Calculated properties

## Au6Ag (P4/mmm)
r2SCAN+rVV10 results
volume of the unit cell: 129.3 Å³
number of formula units Z: 1

## Sn₃RuCo₂Sc₃ (P6̄2m)
r2SCAN results
volume of the unit cell (Z = 1): 162.2 Å³

## SrBa₂B₂O₆ (C2/m)
r2SCAN results
volume of the unit cell: 323.6 Å³
number of formula units Z: 2

## hcp potassium metal (P6₃/mmc)
PBEsol results
volume of the unit cell: 142.1 Å³
number of atoms in the cell: 2

## SiSn (P3m1)
PBEsol results
volume of the unit cell (8 atoms): 213.5 Å³

## Cu₃Pt₂Co (Pmmm)
EAM (force field) results
volume of the unit cell (6 atoms): 73.75 Å³

## Hg₂Be₂STe₃ (Pmm2)
HISS results
volume of the unit cell: 205.6 Å³
number of formula units Z: 1

## dicopper oxide (Pn3̄m)
PBEsol results
volume of the unit cell (6 atoms): 75.29 Å³
volume per atom: 12.55 Å³